Computed values

BaSn2Te4 (I422) was studied in r2SCAN+rVV10, where its absorption of a small sphere in water (400 to 700 nm) equals 15 μm²/μm³ and its absorption of a small sphere in water (700 to 1350 nm) equals 7.5 μm²/μm³.
Within r2SCAN+rVV10, PaNaSe₂ (R3̄m) is found to have an absorption of a small sphere in water (400 to 700 nm) of 8.9 μm²/μm³ and an absorption of a small sphere in water (700 to 1350 nm) of 8.4 μm²/μm³.
LaHfRh2 (Cmcm) was studied in r2SCAN meta-GGA, where its absorption of a small sphere in water (400 to 700 nm) equals 15 μm²/μm³ and its absorption of a small sphere in water (700 to 1350 nm) equals 5.6 μm²/μm³.
Zn₃CrZr₄ (P4/mmm) was studied in r2SCAN meta-GGA, where its absorption of a small sphere in water (400 to 700 nm) equals 12 μm²/μm³ and its absorption of a small sphere in water (700 to 1350 nm) equals 4.7 μm²/μm³.
Within r2SCAN meta-GGA, ZnIrRhTi (F4̄3m) is found to have an absorption of a small sphere in water (400 to 700 nm) of 9.4 μm²/μm³ and an absorption of a small sphere in water (700 to 1350 nm) of 3.5 μm²/μm³.
Au₅Sc₃ (P4/mmm) was studied in r2SCAN meta-GGA, where its absorption of a small sphere in water (400 to 700 nm) equals 15 μm²/μm³ and its absorption of a small sphere in water (700 to 1350 nm) equals 8.3 μm²/μm³.
Within r2SCAN+rVV10, RuSn6Bi2 (P-62m) is found to have an absorption of a small sphere in water (400 to 700 nm) of 9.5 μm²/μm³ and an absorption of a small sphere in water (700 to 1350 nm) of 3.1 μm²/μm³.
Within r2SCAN meta-GGA, FeB-type AgYb is found to have an absorption of a small sphere in water (400 to 700 nm) of 28 μm²/μm³ and an absorption of a small sphere in water (700 to 1350 nm) of 4.4 μm²/μm³.